Calculations on Sr2Ga2O5 (Pbca, #61) (at 600 K) with DFT (r2SCAN) yield a grain-interior phonon thermal conductivity parallel to a at 100 nm grain size of 1.2 W/(m·K), a b-axis lattice thermal conductivity of a single 100 nm grain of 1.1 W/(m·K) and a c-axis κ_ph within one 100 nm crystallite of 1.5 W/(m·K). Calculations on RbAu3S2 (P-3m1, #164) (at 300 K) with r²SCAN+rVV10 yield a grain-interior phonon thermal conductivity parallel to a at 100 nm grain size of 0.45 W/(m·K), a b-axis lattice thermal conductivity of a single 100 nm grain of 0.45 W/(m·K) and a c-axis κ_ph within one 100 nm crystallite of 0.32 W/(m·K). Calculations on ZnP2S6 (C2/c, #15) (at 600 K) with DFT (r2SCAN) yield a grain-interior phonon thermal conductivity parallel to a at 100 nm grain size of 1.1 W/(m·K), a b-axis lattice thermal conductivity of a single 100 nm grain of 0.95 W/(m·K) and a c-axis κ_ph within one 100 nm crystallite of 1.2 W/(m·K). With r²SCAN+rVV10, we obtain for GeAsP (C2, #5) (at 600 K) a grain-interior phonon thermal conductivity parallel to a at 100 nm grain size of 1.3 W/(m·K), a b-axis lattice thermal conductivity of a single 100 nm grain of 4.7 W/(m·K) and a c-axis κ_ph within one 100 nm crystallite of 4.5 W/(m·K). Calculations on Ba2P7I (P2_1/m, #11) (at 600 K) with r²SCAN+rVV10 yield a grain-interior phonon thermal conductivity parallel to a at 100 nm grain size of 0.65 W/(m·K), a b-axis lattice thermal conductivity of a single 100 nm grain of 0.64 W/(m·K) and a c-axis κ_ph within one 100 nm crystallite of 0.63 W/(m·K). With r²SCAN+rVV10, we obtain for USb2O6 (C2/m, #12) (at 300 K) a grain-interior phonon thermal conductivity parallel to a at 100 nm grain size of 2.8 W/(m·K), a b-axis lattice thermal conductivity of a single 100 nm grain of 7.2 W/(m·K) and a c-axis κ_ph within one 100 nm crystallite of 1.4 W/(m·K). With r²SCAN+U, we obtain for BaCr(PO4)2 (C2/m) (at 600 K) a grain-interior phonon thermal conductivity parallel to a at 100 nm grain size of 1.5 W/(m·K), a b-axis lattice thermal conductivity of a single 100 nm grain of 2.4 W/(m·K) and a c-axis κ_ph within one 100 nm crystallite of 0.97 W/(m·K). With r²SCAN+rVV10, we obtain for Ba2Ag2SbP (P-6m2, #187) (at 300 K) (remark: These force constants put the top of the spectrum at 240 cm⁻¹, where frozen waves give 228, so the fit is doubtful) a grain-interior phonon thermal conductivity parallel to a at 100 nm grain size of 1.6 W/(m·K), a b-axis lattice thermal conductivity of a single 100 nm grain of 1.6 W/(m·K) and a c-axis κ_ph within one 100 nm crystallite of 1.2 W/(m·K). With DFT (r2SCAN), we obtain for monoclinic BiScO3 (at 600 K) a grain-interior phonon thermal conductivity parallel to a at 100 nm grain size of 1.4 W/(m·K), a b-axis lattice thermal conductivity of a single 100 nm grain of 1.3 W/(m·K) and a c-axis κ_ph within one 100 nm crystallite of 1.4 W/(m·K). Calculations on TlEuMo2O8 (P4/nnc) (at 300 K) with DFT (r2SCAN) yield a grain-interior phonon thermal conductivity parallel to a at 100 nm grain size of 0.93 W/(m·K), a b-axis lattice thermal conductivity of a single 100 nm grain of 0.93 W/(m·K) and a c-axis κ_ph within one 100 nm crystallite of 1.1 W/(m·K). Calculations on CrSnVO6 (P4_2nm, #102) (at 300 K) with r²SCAN+U yield a grain-interior phonon thermal conductivity parallel to a at 100 nm grain size of 5.6 W/(m·K), a b-axis lattice thermal conductivity of a single 100 nm grain of 5.6 W/(m·K) and a c-axis κ_ph within one 100 nm crystallite of 5.1 W/(m·K). With DFT (r2SCAN), we obtain for GdNbO4 (P2/c, #13) (at 600 K) a grain-interior phonon thermal conductivity parallel to a at 100 nm grain size of 2.8 W/(m·K), a b-axis lattice thermal conductivity of a single 100 nm grain of 2.5 W/(m·K) and a c-axis κ_ph within one 100 nm crystallite of 3.1 W/(m·K).